DFT results

Q: What does rev-vdW-DF2 give for S1 Se3 Sn3 Te2 (P3m1)?
A: The cell volume V (Z = 1) is 253.4 Å³.

Task: estimate the r²SCAN result for Li1 O4 V2 (P2/m).
Answer: cell volume V (Z = 1) 63.28 Å³

Task: estimate the PBE+D3(BJ) result for S4 W1 Zr1 (P-6m2).
Answer: cell volume V (6 atoms) 116.0 Å³ and volume per atom 19.34 Å³

Q: What does LDA give for Li2 Mg1 (I4/mmm)?
A: The cell volume V is 113.2 Å³, the number of atoms in the cell is 6 and the volume per atom is 18.87 Å³.

Q: What does r2SCAN+rVV10 give for C20H14N2O8 (P-1)?
A: The cell volume V is 407.4 Å³ and the number of formula units Z is 1.

Q: What does r2SCAN+rVV10 give for Cs2 Ni1 P2 (Cmcm)?
A: The cell volume V is 582.4 Å³, the number of atoms in the cell is 20 and the volume per atom is 29.12 Å³.

Q: What does TM give for Pd1 Pt1 Rh2 (I-4m2)?
A: The cell volume V (Z = 2) is 114.2 Å³.

Q: What does r2SCANh give for Cu16 Ga16 S15 Se16 Te1 (P2)?
A: The cell volume V is 1305 Å³, the number of atoms in the cell is 64 and the volume per atom is 20.39 Å³.